Computed values

According to r²SCAN, Ga₅RhSc₃ (space group Amm2, No. 38) has an energy above hull of 63 meV/atom, a cohesive energy of 4.27 eV/atom, a states at Fermi level of 0.35 per eV per atom, an unenhanced Sommerfeld coefficient of 7.47 mJ/(mol K²) and a density of 6.22 g/cm³.

At the r²SCAN, quasi-harmonic to first order, at constant pressure, with the electrons' part, if any level, B₃BeLaO₇ (space group Pc, No. 7) shows a heat capacity at constant pressure at 300 K by r2SCAN of 160 J/(mol K).

At the r²SCAN level, Nb₃Ru₄Sn (space group Pmma, No. 51) shows an energy above hull of 81 meV/atom, a cohesive energy of 6.22 eV/atom, a states at Fermi level of 0.84 per eV per atom, an unenhanced Sommerfeld coefficient of 15.84 mJ/(mol K²), a density of 10.45 g/cm³ and a formation energy with spin-orbit coupling of -0.256 eV/atom.

At the r²SCAN level, GaNi₂SSe₂ (space group Cc, No. 9) shows a vibrational entropy (50 K) of 22.2 J/(mol K), a vibrational entropy (100 K) of 66.6 J/(mol K), a vibrational entropy (200 K) of 142.8 J/(mol K), a vibrational entropy (298 K) of 195.6 J/(mol K), a vibrational entropy (600 K) of 295.8 J/(mol K) and a vibrational entropy (1000 K) of 371.4 J/(mol K).